DFT results

## LuNa₃BrCl₅ in No. 1
HSE results
unit cell volume (10 atoms): 273.8 Å³

## GaSe in No. 58
r²SCAN results
volume of the unit cell (8 atoms): 210.4 Å³

## Ga₃NiYSr in No. 119
r²SCAN results
unit cell volume: 526.1 Å³
number of atoms in the cell: 24
volume per atom: 21.92 Å³

## ZnHg₂Cd₂S₅ in No. 160
Stillinger-Weber (force field) results
cell volume (hexagonal axes): 715.0 Å³
number of formula units Z: 3
volume per atom: 23.83 Å³

## Zr3Fe2Cu in P4/mmm
GGA-PBEsol results
volume of the unit cell (Z = 1): 94.77 Å³

## Nb₂SnCaO₈ in No. 119
r²SCAN results
unit cell volume (24 atoms): 328.0 Å³

## LaCd2I7 in C2/m
HSE06+D3 results
volume of the unit cell: 1423 Å³
number of formula units Z: 4
volume per atom: 35.58 Å³

## V₆YGe₆ in No. 191
r²SCAN results
cell volume V: 199.3 Å³
number of formula units Z: 1

## AgSeO₃ in No. 62
r²SCAN results
volume of the unit cell: 276.0 Å³
number of atoms in the cell: 20
volume per atom: 13.80 Å³

## Sr2CrOsO6 in I4/m
GGA-PBE results
cell volume: 240.8 Å³
number of atoms in the cell: 20
volume per atom: 12.04 Å³

## MnP-type PdSi
r²SCAN results
unit cell volume: 118.1 Å³
number of formula units Z: 4

## Ga₃In₅P₄As₄ in No. 8
SevenNet-0 (machine-learned potential) results
cell volume V: 817.2 Å³
number of formula units Z: 2

## HgZnCuBSe₄ in No. 5
r²SCAN results
volume of the conventional unit cell: 335.5 Å³
number of atoms in the cell: 16
volume per atom: 20.97 Å³

## ZrIr3Ge2Si2 in Pm
MACE-MPA-0 (machine-learned potential) results
cell volume V (8 atoms): 135.5 Å³
volume per atom: 16.93 Å³

## La₂LuYO₆ in No. 164
SG4 results
volume of the unit cell: 163.9 Å³
number of formula units Z: 1
volume per atom: 16.39 Å³

## AlCuSe₂ in No. 84
optB88-vdW results
volume of the conventional unit cell (8 atoms): 211.3 Å³